First-principles data

| crystal | space group | theory | remark | ZrTe5–SnTe5 mixing energy (Cmcm endmembers as reference) [meV per atom] |
|---|---|---|---|---|
| ZrSnTe10 | Amm2 | BEEF-vdW | doubtful: it includes the strain energy of another functional's geometry | 8.394 |